Simulation summary

According to DFT-r2SCAN, Al4PdNiSr2 (space group Amm2) has an energy above the convex hull of 10 meV per atom, an atomization energy per atom of 3.90 eV per atom, a density of states at the Fermi energy of 0.42 per eV per atom, an unrenormalised electronic heat capacity coefficient of 8.00 mJ/(mol K²) and a calculated density of 4.29 g/cm^3.